DFT results

Calculations on Sn2Ge4SiC (space group Fmm2) with GFN1-xTB (tight binding) yield a lowest Γ-point phonon frequency excluding acoustic modes (imaginary reported as negative) of 37.84 cm^-1.
Calculations on ZrBe (space group Cmcm) with PBEsol yield a lowest Γ-point phonon frequency excluding acoustic modes (imaginary reported as negative) of 146.2 cm^-1.
Calculations on Zn3BN3 (space group P4/mmm) with PBEsol yield a lowest Γ-point phonon frequency excluding acoustic modes (imaginary reported as negative) of 77.91 cm^-1.
Calculations on AgLiNaAs (space group F-43m) with PBEsol yield a lowest Γ-point phonon frequency excluding acoustic modes (imaginary reported as negative) of 94.49 cm^-1.
With PET-MAD-S 1.6 (machine-learned potential), we obtain for CuSr2O4 (space group I4/mmm) (16 GPa) a lowest Γ-point phonon frequency excluding acoustic modes (imaginary reported as negative) of 151.6 cm^-1.
Calculations on CdPbSrO2ICl (space group Cm) with HSE06 yield a lowest Γ-point phonon frequency excluding acoustic modes (imaginary reported as negative) of 49.88 cm^-1.
Calculations on ZnSiO3 (space group R3c) with r2SCAN yield a lowest Γ-point phonon frequency excluding acoustic modes (imaginary reported as negative) of 103.7 cm^-1, a mean high-frequency relative permittivity of 3.722, a static refractive index n(0) averaged over directions of 1.929 and an optical anisotropy Δn (n_e − n_o) of -0.026. Measurements on ZnSiO3 (amorphous) find a refractive index of 1.65 (at 589 nm).
Calculations on HgTe (mercury telluride) (space group F-43m) (+1% uniaxial strain parallel to [111]) with PET-OMAD-S+D3(BJ) (machine-learned potential) yield a lowest Γ-point phonon frequency excluding acoustic modes (imaginary reported as negative) of 118.5 cm^-1.